Computed values

K₃NpF₈ (space group I4/mmm, tetragonal) by DFT (r2SCAN) → energy separation to the next valence band of the same spin 0.00 eV, energy offset to the valence-band maximum of the other spin channel 1.65 eV
CuScCl₄ (space group I4̄, tetragonal), using the CuInCl₄ cell parameters by DFT (r2SCAN) → average nearest-neighbor distance 2.317 Å, average distance from the Sc site to its 4 nearest neighbors 2.361 Å
Ag2Ga2Bi (space group I4/mmm) by DFT (r2SCAN) → interband imaginary permittivity ε″ at 3 eV 9.2, interband imaginary permittivity ε″ at 5 eV 3.4
NiPS₃ (nickel hexathiohypodiphosphate) (space group C2/m, monoclinic) by r2SCAN+rVV10 → cv at 298 K 0.570 J/(g K)
Li₅Fe₃O₈ (space group C222, orthorhombic), double counting: following, bands: pbesol, kelvin: 600 by PBEsol+DMFT at 600 K → magnetic-ion contribution to the states at the poorer edge of the DMFT gap (0 if there is no gap or a wide band sets it) 3 %
Cs₂SiF₆ (cesium silicofluoride) (space group Fm3̄m, cubic), face: (1 0 0) by r2SCAN+rVV10 → (100) surface energy (lowest-energy termination) 0.38 J m-2
CaZrPt₂Al (space group I4̄m2, tetragonal) by DFT-PBEsol → lowest zone-center optical phonon frequency (negative if imaginary) 89.99 1/cm, ρab (phonon-limited, 300 K) 53.21 μΩ-cm, c-axis electron-phonon resistivity at 300 K 65.03 μΩ-cm, e-ph coupling constant 0.557, electron mean free path at 300 K 3.107 nm
ureyite (NaCrSi₂O₆) by r2SCAN+U (remark: without scattering by spins) → r2SCAN+U phonon thermal conductivity in the a direction at 300 K from Boltzmann transport theory 7.76 W/mK, lattice thermal conductivity along the b axis at 300 K (BTE, r2SCAN+U) 8.29 W/mK, κph ∥ c (300 K, BTE, r2SCAN with Hubbard U) 12.15 W/mK, largest eigenvalue of κ_lat (r2SCAN+U, phonon BTE, T = 300 K) 12.23 W/mK, average κL at 300 K without isotope scattering (r2SCAN+U, phonon BTE) 9.40 W/mK
Ca₁₂Al₁₄O₃₃ (dodecacalcium hepta-aluminate) (space group I4̄, tetragonal), hole transport by r2SCAN with spin–orbit coupling (remark: The holes are so heavy that they may hop rather than move in bands, which the calculation assumes) → thermoelectric power at 900 K and a carrier density of 1e+18 cm⁻³ 730 μV/K, thermoelectric power at 900 K and a carrier density of 1e+19 cm⁻³ 531 μV/K, thermoelectric power at 900 K and a carrier density of 1e+20 cm⁻³ 331 μV/K
Mg₂IrCu (space group Fm3̄m, cubic) by DFT (r2SCAN) → g(EF) 0.33 per eV per atom
Ag₃TeS₃F (space group R3m, rhombohedral) by hybrid DFT (HSE06) → enthalpy of formation -0.37 eV per atom
orthorhombic diantimony triselenide (space group Pnma, orthorhombic), [001] axis strained uniaxially by -1% by rVV10 → lowest zone-center optical phonon frequency (negative if imaginary) 11.21 1/cm
Sc₄AgCu₂Zn (space group R3̄m, rhombohedral), neutral v_Zn, 32 atoms per supercell by hybrid DFT (HSE06) → average DOS within approximately ±0.4 eV of the Fermi level 0.577 states/eV per atom
Cs4Sb2S5 (space group Cm) by r2SCAN+rVV10 → average volume per atom 38.4 Å3/atom
Zn₂MnWN₄ (space group I4̄2m, tetragonal) by DFT (r2SCAN) → electron band mass 0.74 m_0
Sr₃AlSb₃ (space group Cmce, orthorhombic), v_Sr, 8f site at (0, 0.19, 0.15), most favorable growth conditions for the defect by r2SCAN+rVV10 with HSE06 band edges (remark: further charges may be stable) → formation energy for EF in the middle of the band gap 1.63 eV
BaGeP₂ (space group C2/c, monoclinic) by r2SCAN+rVV10 → elastic constant C44 27.1 GPa, elastic constant C55 27.1 GPa, elastic constant C66 42.7 GPa, elastic constant C15 0.2 GPa, elastic constant C25 0.6 GPa, elastic constant C35 0.6 GPa
Ac2Hg5 (space group Cmcm) by r2SCAN, from the optical spectrum → free-carrier plasma energy 3.36 eV
KGeAsSe3 (space group P21/m) by hybrid DFT (HSE06) → computed minimum direct band gap 1.22 eV, computed Eg (with SOC) 1.09 eV
C14H18O8 (space group P21) by r2SCAN+rVV10 → formation energy relative to the convex hull 204 meV/atom, atomization energy per atom 4.77 eV per atom, density 1.46 g/cm³
Sc3FeGa3Sn2 (space group P-62m) by DFT (r2SCAN) → normalized volume derivative of the magnetic moment, (V/M)(dM/dV) 2.86, bulk modulus under hydrostatic loading 79.8 GPa
Sc₂SeS₂ (space group Immm, orthorhombic) by hybrid DFT (HSE06) → net magnetic moment μ 0.00 μB per atom
BaYCuTe2Se (space group Cmcm), Mg on Y's site by hybrid DFT (HSE06) → transition level ε(0/1-) measured from the VBM 0.03 eV, transition level ε(0/1-) measured down from the CBM 1.24 eV
Zr3C2S (space group P63/mmc) by DFT (r2SCAN) → net magnetic moment μ 0.00 μB per atom
Ca₂ZrO₄ (space group Pbam, orthorhombic), Li_Ca, in the growth limit that most favours this defect by r2SCAN with HSE06 band edges (remark: further charges may be stable) → E_form at the VBM (q = +1) 2.10 eV, E_form at the VBM (q = 0) 2.00 eV, E_form at the VBM (q = -1) 2.92 eV
CaGeS2 (space group Fd-3m) by mBJ → electron band mass 0.44 m_0
Na₅Ce₃Se₈ (space group R3̄m, rhombohedral) by r2SCAN+rVV10 → n(Ce 5d) per atom summed over filled states 2.0, n(Ce 4f) per atom summed over filled states 1.0, occupied Ce 4f band center relative to the Fermi level -1.01 eV, n(Se 4p) per atom summed over filled states 4.7, occupied Se 4p band center relative to the Fermi level -2.04 eV
KCmTe₂ (space group R3̄m, rhombohedral) by r2SCAN+rVV10 → electron band mass 0.59 m_0
A-type samarium sesquioxide by r2SCAN shifted to the HSE06 gap → ordinary index no at 589 nm (E ⊥ c) 2.06, n (E ∥ c, λ = 589 nm) 2.02
Co₀.₁₂₅Al₁.₈₇₅O₃ (space group R3̄c, rhombohedral), statistically disordered mixed crystal by hybrid DFT (HSE06) → computed Eg (with SOC) 4.82 eV
ZnCd₃TeSe₃ (space group R3m, rhombohedral) by DFT-PBEsol → Debye characteristic temperature from elastic data 190.5 K
Rb₂ZrSi₂O₇ (space group P2₁/m, monoclinic) by r2SCAN shifted to the HSE06 gap → E_onset (direct absorption, α = 1/μm) 6.61 eV, computed absorption threshold measured from the band-gap energy 0.33 eV, E_onset (direct absorption, α = 10/μm) 6.91 eV, direct absorption coefficient at 589 nm 0.00 per μm, maximum theoretical PV efficiency for a 0.5-micrometer-thick absorber (direct absorption only) 0.0 %